When orthorhombic Ir2Te2ICl (No. 25) is calculated with r2SCAN with spin-orbit coupling, the electronic band gap (r2SCAN meta-GGA, SOC included) is 0.00 eV and the r2SCAN topological gap is 0.00 eV.
When L12 PtCu3 is calculated with DFT-PBEsol, the bulk modulus is 202 GPa.
We ran PET-OMat-S (machine-learned potential) on InAuAgSb (P3m1) and found that its bulk modulus is 66 GPa.
When tetragonal tantalum ruthenium nitride TaRuN (No. 129) is calculated with PET-OMat-S (machine-learned potential) (remark: without LO-TO splitting), the highest Γ-point phonon frequency is 578 cm⁻¹.
We ran DFT-HSE06 on monoclinic NH4SbS2 (No. 15) and found that its calculated direct gap E_g^dir is 2.48 eV.
We ran DFT-r2SCAN on tetragonal barium strontium titanium oxide BaSr2Ti2O7 (No. 139) and found that its atomic volume is 13.3 A^3/atom.
We ran DFT-r2SCAN on orthorhombic intermetallic LaRhSn2 (No. 63) and found that its ρ is 8.37 g/cm³, its formation energy with respect to competing phases is 26 meV atom⁻¹, its atomisation energy per atom is 4.79 eV atom⁻¹ and its total density of states (TDOS) at E_F is 0.35 per eV per atom.
When the Be center in Al8Ga28N36 is calculated with HSE06 with charge correction, and PBE+U band edges corrected to HSE06, the defect level above the VBM is 0.6208 eV.
When an As_Sn center in rhombohedral ordered Sn0.25Si0.75 (No. 160) (25% As) is calculated with DFT-PBEsol, the calculated energy separation between the highest filled and lowest empty states is 0.000 eV.
When rhombohedral InBPSb (No. 160) is calculated with LDA+SOC (remark: doubtful: the gap is so narrow that the bands may be inverted), the effective mass of electrons is 0.33 m_e.
When rhombohedral lithium strontium silicide Li4SrSi2 (No. 166) is calculated with DFT-r2SCAN, the ρ is 2.02 g/cm³, the formation energy with respect to competing phases is 124 meV atom⁻¹, the atomisation energy per atom is 2.71 eV atom⁻¹ and the total density of states (TDOS) at E_F is 0.68 per eV per atom.
We ran DFT-HSE06 on rhombohedral Tl3SeI (No. 148) and found that its calculated direct gap E_g^dir is 1.72 eV.